Simulation summary

formula	space group	method	result
Cs2PdF6	Fm-3m	DFT-r2SCAN	F_vib including zero-point energy at 50 K 43 meV/atom; F_vib including zero-point energy at 100 K 38 meV/atom; F_vib including zero-point energy at 200 K 18 meV/atom; F_vib including zero-point energy at 298 K -12 meV/atom; F_vib including zero-point energy at 600 K -143 meV/atom; F_vib including zero-point energy at 1000 K -374 meV/atom
ZnBr2	I41/acd, tetragonal	r2SCAN+rVV10	F_vib including zero-point energy at 50 K 21 meV/atom; F_vib including zero-point energy at 100 K 14 meV/atom; F_vib including zero-point energy at 200 K -14 meV/atom; F_vib including zero-point energy at 298 K -54 meV/atom; F_vib including zero-point energy at 600 K -220 meV/atom; F_vib including zero-point energy at 1000 K -499 meV/atom
Nb3B2	P4/mbm, tetragonal	DFT-r2SCAN	F_vib including zero-point energy at 50 K 64 meV/atom; F_vib including zero-point energy at 100 K 63 meV/atom; F_vib including zero-point energy at 200 K 56 meV/atom; F_vib including zero-point energy at 298 K 41 meV/atom; F_vib including zero-point energy at 600 K -42 meV/atom; F_vib including zero-point energy at 1000 K -207 meV/atom
CdMoTeO6	P-421m, tetragonal	r2SCAN+rVV10	F_vib including zero-point energy at 50 K 64 meV/atom; F_vib including zero-point energy at 100 K 62 meV/atom; F_vib including zero-point energy at 200 K 49 meV/atom; F_vib including zero-point energy at 298 K 29 meV/atom; F_vib including zero-point energy at 600 K -70 meV/atom; F_vib including zero-point energy at 1000 K -255 meV/atom
SiF4	I-43m	r2SCAN+rVV10	F_vib including zero-point energy at 50 K 73 meV/atom; F_vib including zero-point energy at 100 K 69 meV/atom; F_vib including zero-point energy at 200 K 54 meV/atom; F_vib including zero-point energy at 298 K 31 meV/atom; F_vib including zero-point energy at 600 K -74 meV/atom; F_vib including zero-point energy at 1000 K -267 meV/atom
α-MoGe2	-	DFT-r2SCAN	F_vib including zero-point energy at 50 K 37 meV/atom; F_vib including zero-point energy at 100 K 36 meV/atom; F_vib including zero-point energy at 200 K 22 meV/atom; F_vib including zero-point energy at 298 K -2 meV/atom; F_vib including zero-point energy at 600 K -118 meV/atom; F_vib including zero-point energy at 1000 K -330 meV/atom
GeSb2Te4	R3m	r2SCAN+rVV10	F_vib including zero-point energy at 50 K 16 meV/atom; F_vib including zero-point energy at 100 K 7 meV/atom; F_vib including zero-point energy at 200 K -24 meV/atom; F_vib including zero-point energy at 298 K -68 meV/atom; F_vib including zero-point energy at 600 K -246 meV/atom; F_vib including zero-point energy at 1000 K -543 meV/atom
NbPtGa	F-43m, cubic	DFT-r2SCAN	F_vib including zero-point energy at 50 K 32 meV/atom; F_vib including zero-point energy at 100 K 29 meV/atom; F_vib including zero-point energy at 200 K 11 meV/atom; F_vib including zero-point energy at 298 K -17 meV/atom; F_vib including zero-point energy at 600 K -146 meV/atom; F_vib including zero-point energy at 1000 K -376 meV/atom
Tl2TeI2Cl4	I4/m, tetragonal	r2SCAN+rVV10	F_vib including zero-point energy at 50 K 15 meV/atom; F_vib including zero-point energy at 100 K 5 meV/atom; F_vib including zero-point energy at 200 K -31 meV/atom; F_vib including zero-point energy at 298 K -78 meV/atom; F_vib including zero-point energy at 600 K -267 meV/atom; F_vib including zero-point energy at 1000 K -577 meV/atom
La3AgSiSe7	P63, hexagonal	DFT-r2SCAN	F_vib including zero-point energy at 50 K 26 meV/atom; F_vib including zero-point energy at 100 K 21 meV/atom; F_vib including zero-point energy at 200 K -3 meV/atom; F_vib including zero-point energy at 298 K -38 meV/atom; F_vib including zero-point energy at 600 K -189 meV/atom; F_vib including zero-point energy at 1000 K -448 meV/atom
CuAlBr4	P-42c, tetragonal	r2SCAN+rVV10	F_vib including zero-point energy at 50 K 26 meV/atom; F_vib including zero-point energy at 100 K 19 meV/atom; F_vib including zero-point energy at 200 K -9 meV/atom; F_vib including zero-point energy at 298 K -47 meV/atom; F_vib including zero-point energy at 600 K -207 meV/atom; F_vib including zero-point energy at 1000 K -479 meV/atom
CdIn4As4Se	R3m, rhombohedral	r2SCAN+rVV10	F_vib including zero-point energy at 50 K 25 meV/atom; F_vib including zero-point energy at 100 K 19 meV/atom; F_vib including zero-point energy at 298 K -42 meV/atom; F_vib including zero-point energy at 600 K -196 meV/atom; F_vib including zero-point energy at 1000 K -460 meV/atom
SrCu6P2	P4/mmm, tetragonal	DFT-r2SCAN	F_vib including zero-point energy at 50 K 31 meV/atom; F_vib including zero-point energy at 100 K 26 meV/atom; F_vib including zero-point energy at 200 K 6 meV/atom; F_vib including zero-point energy at 298 K -25 meV/atom; F_vib including zero-point energy at 600 K -162 meV/atom; F_vib including zero-point energy at 1000 K -403 meV/atom
AgPdO(PO4)	P-1, triclinic	DFT-r2SCAN	F_vib including zero-point energy at 50 K 76 meV/atom; F_vib including zero-point energy at 100 K 74 meV/atom; F_vib including zero-point energy at 200 K 63 meV/atom; F_vib including zero-point energy at 298 K 46 meV/atom; F_vib including zero-point energy at 600 K -42 meV/atom; F_vib including zero-point energy at 1000 K -212 meV/atom
Y3GaO6	Cmc21, orthorhombic	DFT-r2SCAN	F_vib including zero-point energy at 50 K 63 meV/atom; F_vib including zero-point energy at 100 K 61 meV/atom; F_vib including zero-point energy at 200 K 53 meV/atom; F_vib including zero-point energy at 298 K 36 meV/atom; F_vib including zero-point energy at 600 K -50 meV/atom; F_vib including zero-point energy at 1000 K -222 meV/atom
Ca4As2S	I-42d, tetragonal	DFT-r2SCAN	F_vib including zero-point energy at 50 K 30 meV/atom; F_vib including zero-point energy at 100 K 26 meV/atom; F_vib including zero-point energy at 200 K 7 meV/atom; F_vib including zero-point energy at 298 K -22 meV/atom; F_vib including zero-point energy at 600 K -157 meV/atom; F_vib including zero-point energy at 1000 K -394 meV/atom